Computed values

With r²SCAN with HSE06 band edges, we obtain for interstitial S in KCu4AsS4 (P21) (remark: further charges may be stable) a (-2/0) CTL above the VBM of 1.51 eV and a (-2/0) CTL below the CBM of 0.74 eV.